According to r2SCAN+rVV10 with HSE06 band edges, a Fm-3m LiCl(100)/Fm-3m Rb2TeCl6(111) heterostructure, coincidence cell 2 has a band offset VBM(LiCl) − VBM(Rb2TeCl6) of -1.04 eV and a band offset CBM(LiCl) − CBM(Rb2TeCl6) of 3.77 eV.

According to HSE, rhombohedral Ge2NiPtSi2 [R-3m, #166] (ε_[0001] = +2.4%, uniaxial) has an electronic density of states near the Fermi level (within about 0.2 eV) of 0.274 states/eV per atom, a strain energy of 2.763 meV per atom and a uniaxial stress (tension positive) of 1.842 GPa.

According to r2SCAN + spin-orbit coupling, conduction electrons in monoclinic Cd2HgSe3 [Cc, #9] (remark: The undoped crystal's own electrons and holes change the coefficient by 10 μV/K or more up to 10¹⁸ per cm³ at 900 K, and the second set's often at heavier doping and lower temperature too. Those values hang on the gap, and on giving electrons and holes the same relaxation time. r2SCAN usually makes a gap too narrow. HSE06 gives these bands a gap of 0.81 eV) has a thermopower at 900 K for a doping level of 1e+18 cm⁻³ of -184 μV K⁻¹ and a thermopower at 900 K for a doping level of 1e+19 cm⁻³ of -132 μV K⁻¹.

At the r2SCAN+U level, triclinic O7P2VZn [P-1, #2] shows an average Bader charge of Zn of 1.45 e, an average Bader charge of V of 1.60 e, an average Bader charge of P of 3.89 e and an average Bader charge of O of -1.55 e.